{"formula": "KBe2BO3Br2", "sg": "R32, no. 155", "xc": "SCAN", "remark": "doubtful: it includes the strain energy of another functional's geometry", "heat of formation [eV per atom]": -2.50}